Mg3Al14O24 (Cm)
functional: r2SCAN meta-GGA
remark: signs depend on the cell's orientation
linear electro-optic coefficient r62: 0.04 pm/V
linear electro-optic coefficient r23: -0.03 pm/V
linear electro-optic coefficient r21: 0.02 pm/V
linear electro-optic coefficient r51: 0.00 pm/V

WMo3S8 (P-6m2)
functional: r2SCAN and r2SCAN+rVV10
remark: signs depend on the cell's orientation
linear electro-optic coefficient r22: 0.08 pm/V

CaMgTi2O6 (R3)
functional: r2SCAN meta-GGA
remark: signs depend on the cell's orientation
linear electro-optic coefficient r33: 1.31 pm/V
linear electro-optic coefficient r11: 0.76 pm/V
linear electro-optic coefficient r13: -0.66 pm/V
linear electro-optic coefficient r51: 0.63 pm/V
linear electro-optic coefficient r41: 0.43 pm/V
linear electro-optic coefficient r22: 0.22 pm/V

Cu2InAlSe2S2 (C2)
functional: r2SCAN meta-GGA
remark: signs depend on the cell's orientation
linear electro-optic coefficient r32: -2.20 pm/V
linear electro-optic coefficient r43: -2.07 pm/V
linear electro-optic coefficient r41: -1.38 pm/V
linear electro-optic coefficient r63: -1.31 pm/V
linear electro-optic coefficient r52: -1.30 pm/V
linear electro-optic coefficient r61: 1.02 pm/V

MgCdS2 (R3m)
functional: r2SCAN meta-GGA
remark: signs depend on the cell's orientation
linear electro-optic coefficient r22: -1.57 pm/V
linear electro-optic coefficient r33: 1.35 pm/V
linear electro-optic coefficient r13: -1.03 pm/V
linear electro-optic coefficient r51: -0.94 pm/V

CaSc2HfS6 (R3)
functional: r2SCAN meta-GGA
remark: signs depend on the cell's orientation
linear electro-optic coefficient r11: -3.36 pm/V
linear electro-optic coefficient r51: -2.13 pm/V
linear electro-optic coefficient r13: -1.62 pm/V
linear electro-optic coefficient r22: -0.79 pm/V
linear electro-optic coefficient r41: -0.24 pm/V
linear electro-optic coefficient r33: -0.10 pm/V

lanthanum fluoroselenide (P-6m2)
functional: r2SCAN meta-GGA
remark: signs depend on the cell's orientation
linear electro-optic coefficient r22: -6.81 pm/V

Mg2B24C (P-4n2)
functional: r2SCAN meta-GGA
remark: signs depend on the cell's orientation
linear electro-optic coefficient r13: -0.35 pm/V
linear electro-optic coefficient r51: -0.33 pm/V